| Crystal | Space group | Theory | Result |
|---|---|---|---|
| Ru1 Y3 Zn2 | P4/mmm, No. 123 | HISS | unit cell volume (Z = 1) 131.3 Å³ |
| Bi2 Li3 Sc1 | Ibam, No. 72 | r²SCAN+rVV10 | unit cell volume (24 atoms) 619.7 Å³ |
| Bi1 Co1 S5 Y1 | P-1, No. 2 | r²SCAN+rVV10 | unit cell volume 333.4 Å³; number of atoms in the cell 16 |
| Ir2 Sn2 Zn1 | P-3m1, No. 164 | vdW-DF2 | unit cell volume (Z = 1) 104.2 Å³ |
| Ba2 S2 Te2 Ti1 | I4/mmm, No. 139 | r²SCAN | unit cell volume 415.3 Å³; number of atoms in the cell 14 |
| Ba6 Bi3 S2 | I4/mmm, No. 139 | MACE-MPA-0 (machine-learned potential) | unit cell volume (Z = 2) 1013 Å³ |
| Ge1 Hf1 Mo1 | Pnma, No. 62 | GGA-PBEsol | unit cell volume (Z = 4) 201.0 Å³; volume per atom 16.75 Å³ |
| Bi1 Cu3 S2 Te2 | Cmm2, No. 35 | r²SCAN | unit cell volume 381.1 Å³; number of atoms in the cell 16 |
| TaW2N3 | Cm | MACE-MPA-0 (machine-learned potential) | unit cell volume 122.6 Å³; number of formula units Z 2 |
| Hf1 Ni2 Sb2 Sr1 | R3m, No. 160 | GGA-PBE | unit cell volume (hexagonal axes, 18 atoms) 404.5 Å³; volume per atom 22.47 Å³ |
| TaCo5Zn4 | P4/mmm | MACE-MPA-0 (machine-learned potential) | unit cell volume 126.0 Å³; number of atoms in the cell 10 |
| LuRhAl5 | P4/mmm | GGA-PBE | unit cell volume 124.0 Å³; number of atoms in the cell 7 |
| C2 Hf1 N4 Ru1 Ti4 | C2, No. 5 | r²SCAN | unit cell volume 243.2 Å³; number of formula units Z 2 |
| C3 Hf2 Ti1 | I4/mmm, No. 139 | r²SCAN | unit cell volume 141.4 Å³; number of atoms in the cell 12 |
| Al4 Pd1 Y2 Zn1 | Amm2, No. 38 | r²SCAN | unit cell volume 301.0 Å³; number of atoms in the cell 16 |
| Ag1 As1 O1 Th1 | P4/nmm, No. 129 | HSE06+D3 | unit cell volume 139.1 Å³; number of formula units Z 2 |
| ordered Hf<sub>0.5</sub>Zr<sub>0.5</sub>Ni<sub>2</sub> | P-3m1, No. 164 | HISS | unit cell volume (12 atoms) 162.3 Å³; volume per atom 13.52 Å³ |
| As4 Cd1 In2 Sn1 | I-4, No. 82 | r²SCAN+rVV10 | unit cell volume (Z = 2) 448.6 Å³ |
| BaAgP | P-6m2 | GGA-PBEsol | unit cell volume (3 atoms) 75.24 Å³ |
| AgFeO2 | I-42d | r²SCAN+U | unit cell volume 221.9 Å³; number of formula units Z 4 |
| I1 Ra2 Sb1 | R-3m, No. 166 | r²SCAN+rVV10 | unit cell volume (hexagonal axes, Z = 3) 591.0 Å³ |
| LaNaOTe | P4/nmm | BEEF-vdW | unit cell volume (Z = 2) 197.0 Å³; volume per atom 24.63 Å³ |
| Al6 As1 P4 Sb1 | C222, No. 21 | PET-OMAD-S (machine-learned potential) | unit cell volume 530.8 Å³; number of formula units Z 2; volume per atom 22.12 Å³ |
| RbNaPuF6 | P-31c | r²SCAN+U | unit cell volume (18 atoms) 365.0 Å³; volume per atom 20.28 Å³ |